Computed values

In2GaAlAs4 (I-4) / DFT-PBEsol / cell volume per atom: 25.3 Å³/atom
NaB12CP (Ima2) / DFT-r2SCAN / cell volume per atom: 8.1 Å³/atom
RbAs2S4 (P-1) / r2SCAN+rVV10 / cell volume per atom: 24.9 Å³/atom
Br4 I2 K2 Li1 Sc1 (I4/m) / PET-OMAD-S (machine-learned potential) / cell volume per atom: 30.9 Å³/atom